Computed values

Cs2CeO3 (space group Cmc21, no. 36)
functional: TASK
calculated excess of the least direct gap over the band gap in TASK: 0.00 eV

NaInSn2 (space group P212121, no. 19)
functional: TASK
calculated excess of the least direct gap over the band gap in TASK: 0.24 eV

AgZnPS4 (space group I-4, no. 82)
functional: TASK
calculated excess of the least direct gap over the band gap in TASK: 0.00 eV